Simulation summary

r2SCAN gives Li₅In (space group #12) a density ρ of 2.24 g/cm³, a signed distance to the hull of all other phases (positive above) of 0 meV per atom, a cohesive energy of the solid of 1.93 eV per atom and a total DOS at the Fermi energy of 0.29 per eV per atom.
r²SCAN+rVV10 predicts that Co2AlSi2 (space group P-3m1) has an atomic volume of 12.0 Å³/atom.
r2SCAN gives ReSi2N4 (space group R3m) a density ρ of 6.65 g/cm³, a signed distance to the hull of all other phases (positive above) of 143 meV per atom, a cohesive energy of the solid of 5.88 eV per atom and a total DOS at the Fermi energy of 0.09 per eV per atom.
r2SCAN gives Sc₂NH (space group #156) a maximum magnetic moment on an individual atom of 0.13 μB, a saturation magnetic polarisation Js of 0.16 T and a magnitude of the spin polarisation of the Fermi-level density of states of 12 %.
PBE predicts that Ge₂Sb₄Te₅ (space group #166) has a density ρ of 6.18 g/cm³, a signed distance to the hull of all other phases (positive above) of 14 meV per atom, a cohesive energy of the solid of 2.84 eV per atom and a total DOS at the Fermi energy of 0.018 per eV per atom.
HSE06 predicts that potassium isocyanate (KOCN) (space group #57) has a calculated bandgap of 6.33 eV.
r²SCAN+U predicts that Co(ClO2)(ClO4)Cl (space group P-1) has a calculated bandgap of 1.02 eV.
PBE gives Zn₄TeO₃ (space group #215) an atomic volume of 15.7 Å³/atom.
r²SCAN+rVV10 gives AgRe₃Se₅ (space group #2) a calculated bandgap of 0.57 eV.
DD-RSH-CAM with spin-orbit coupling predicts that lunar caustic (AgNO₃) (space group #161) has a calculated bandgap of 5.67 eV.
r²SCAN+rVV10 gives BaPb₃ (space group #194) a heat of formation of -0.50 eV per atom. Experiment gives BaPb3 (R-3m) a formation enthalpy of -42 kcal/mol, or -0.455 eV/atom (298 K).
DD-r²SCANH with spin-orbit coupling predicts that AgReO4 (space group I41/a) has a DD-r²SCANH direct–fundamental gap difference Eg,dir − Eg of 0.15 eV.
r2SCAN predicts that BaCaZr2O6 (space group Pmn21) has a calculated bandgap of 4.32 eV.
r²SCAN+U gives Li10Fe5Cr7O26 (space group P1) a density ρ of 3.73 g/cm³, a signed distance to the hull of all other phases (positive above) of 66 meV per atom and a total DOS at the Fermi energy of 0.09 per eV per atom.
PBE predicts that LaNiAl₄ (space group #63) has an atomic volume of 18.6 Å³/atom.
PET-MAD-S 1.6 (machine-learned potential) gives HfMoC (space group P3m1) an atomic volume of 13.9 Å³/atom.